DFT results

Crystal	Space group	Method	Result
Al1 S7 Ti1 Y3	#173	r²SCAN	u_rms,∥c(S, 298 K) 0.086 Å; S RMS displacement ⊥ c at 298 K 0.091 Å
Ag2 Fe1 O4 Sc1	#164	r2SCAN+U	u_rms,∥c(Ag, 298 K) 0.070 Å; Ag RMS displacement ⊥ c at 298 K 0.117 Å; u_rms,∥c(Fe, 298 K) 0.085 Å; Fe RMS displacement ⊥ c at 298 K 0.073 Å; u_rms,∥c(Sc, 298 K) 0.092 Å; Sc RMS displacement ⊥ c at 298 K 0.063 Å
Ba1 Cr2 O4	#59	r2SCAN+U	square root of the a-axis mean-square displacement of O at 298 K 0.073 Å; r.m.s. amplitude of vibration of oxygen parallel to the b axis at 298 K 0.076 Å; u_rms,∥c(O, 298 K) 0.069 Å
Mn2 O5 V1	#15	r2SCAN+U	square root of the a-axis mean-square displacement of Mn at 298 K 0.072 Å; r.m.s. amplitude of vibration of manganese parallel to the b axis at 298 K 0.077 Å; u_rms,∥c(Mn, 298 K) 0.089 Å; square root of the a-axis mean-square displacement of V at 298 K 0.063 Å; r.m.s. amplitude of vibration of vanadium parallel to the b axis at 298 K 0.066 Å; u_rms,∥c(V, 298 K) 0.071 Å
Ge2SiAs3	C2/m	r2SCAN+rVV10	square root of the a-axis mean-square displacement of Ge at 298 K 0.120 Å; r.m.s. amplitude of vibration of germanium parallel to the b axis at 298 K 0.091 Å; u_rms,∥c(Ge, 298 K) 0.109 Å; square root of the a-axis mean-square displacement of Si at 298 K 0.115 Å; r.m.s. amplitude of vibration of silicon parallel to the b axis at 298 K 0.092 Å; u_rms,∥c(Si, 298 K) 0.102 Å